monoclinic Ca₈CdTl₂ (space group C2/m) by r²SCAN -> (ρλ)_max (worst transport axis) 114 ×10⁻¹⁶ Ω m², spin polarization P of the electric current 30 %
TbNiIn (space group P-62m) by r²SCAN -> (ρλ)_max (worst transport axis) 20.9 ×10⁻¹⁶ Ω m²
Y4Nb2In3C3 (space group C2/c) by r²SCAN -> (ρλ)_max (worst transport axis) 88.9 ×10⁻¹⁶ Ω m²
TmNiGe (space group Pnma) by r²SCAN -> (ρλ)_max (worst transport axis) 23.4 ×10⁻¹⁶ Ω m²
ZrNbAl (space group I4/mmm) by r²SCAN -> (ρλ)_max (worst transport axis) 11.9 ×10⁻¹⁶ Ω m²
hexagonal SrRhAl₉ (space group P6₃/mmc) by r²SCAN -> (ρλ)_max (worst transport axis) 19.5 ×10⁻¹⁶ Ω m²
orthorhombic La₂CoPd (space group Amm2) by r²SCAN -> (ρλ)_max (worst transport axis) 35.4 ×10⁻¹⁶ Ω m²
monoclinic Y₆BiAs₂Te₃ (space group C2/m) by r²SCAN+rVV10 -> (ρλ)_max (worst transport axis) 52.2 ×10⁻¹⁶ Ω m²